Calculated properties

Ca$_2$Ga$_2$O$_5$ (Ima2) / r2SCAN / ∂P$_a$/∂T at constant strain at 300 K: 5.7 MPa/K / compressive thermal stress along b per unit temperature rise in a fixed cell at 300 K: 3.7 MPa/K / temperature derivative of thermal pressure in the c direction at 300 K: 3.8 MPa/K
CuBe$_2$GaSe$_4$ (I$\bar{4}$2m) / r2SCAN / ∂P$_a$/∂T at constant strain at 300 K: 1.9 MPa/K / compressive thermal stress along b per unit temperature rise in a fixed cell at 300 K: 1.9 MPa/K / temperature derivative of thermal pressure in the c direction at 300 K: 2.0 MPa/K
MgZnS$_2$ (P$\bar{4}$m2) / r2SCAN / ∂P$_a$/∂T at constant strain at 300 K: 1.3 MPa/K / compressive thermal stress along b per unit temperature rise in a fixed cell at 300 K: 1.3 MPa/K / temperature derivative of thermal pressure in the c direction at 300 K: 1.2 MPa/K
Ge3Si (P-4m2) / r2SCAN / ∂P$_a$/∂T at constant strain at 300 K: 1.2 MPa/K / compressive thermal stress along b per unit temperature rise in a fixed cell at 300 K: 1.2 MPa/K / temperature derivative of thermal pressure in the c direction at 300 K: 1.2 MPa/K